According to r2SCAN, Th$_4$NiN$_4$ (#139) has a formation energy per atom of -1.54 eV/atom.
According to PET-OMat-S (machine-learned potential), Zn$_2$AgTi (#225) (in the ZrAgZn$_2$ lattice) (remark: without LO-TO splitting) has an ω$_{max}$(Γ) of 186 cm-1.